DFT results

| crystal | space group | functional | remark | result |
|---|---|---|---|---|
| NbSn₃S₄Se₄ | Pm | DFT (LDA) | - | unit cell volume 282.9 Å³; number of atoms in the cell 12 |
| Na2CoSnO4 | P2/m | DFT-PBEsol | - | unit cell volume (Z = 1) 90.88 Å³ |
| Pt3Cd3SnSb | Pm | PET-OMat-S (machine-learned potential) | - | cell volume (8 atoms) 169.9 Å³ |
| olivine lithium iron(II) phosphate | - | revPBE+D3 | D3 may have made this false | conventional cell volume 291.5 Å³; number of formula units Z 4 |
| CeGeO4 | I41/a | hybrid DFT (HSE06) | - | volume of the unit cell (Z = 4) 284.9 Å³ |
| Na₅Pr₄Si₄O₁₆F | I-4 | DFT (r2SCAN) | - | unit-cell volume 793.8 Å³; number of atoms in the cell 60; volume per atom 13.23 Å³ |
| TaCu₃Al₂ | P4/mmm | SevenNet-0 (machine-learned potential) | doubtful: it relaxed to a cell whose proportions differ from the given one's by over 8% | conventional cell volume 83.59 Å³; number of formula units Z 1; volume per atom 13.93 Å³ |
| Hf₂TiSnS₈ | C2/m | optB88-vdW | - | volume of the conventional unit cell (Z = 2) 529.9 Å³ |
| BaAg2SnS4 | I222 | revPBE | - | cell volume 439.5 Å³; number of formula units Z 2 |
| InB₄NAs₄ | R3m | vdW-DF2 | - | cell volume (hexagonal axes) 461.7 Å³; number of atoms in the cell 30 |
| B₆Sb | R-3m | DFT-PBEsol | - | conventional cell volume (hexagonal axes, Z = 6) 430.0 Å³; volume per atom 10.24 Å³ |
| AlB₅N₆ | Amm2 | vdW-DF | - | unit cell volume 250.9 Å³; number of atoms in the cell 24 |
| BaTaP₂ | R-3m | PET-OMat-S (machine-learned potential) | - | unit cell volume (hexagonal axes) 271.2 Å³; number of atoms in the cell 12 |
| TiH | F-43m | r2SCAN+rVV10 | - | cell volume V (8 atoms) 80.16 Å³ |
| cubic lanthanum dihydride | - | DFT (LDA) | - | unit cell volume 171.6 Å³; number of formula units Z 4 |
| RhIrPd | Pmmn | DFT (r2SCAN) | - | conventional cell volume 85.50 Å³; number of formula units Z 2 |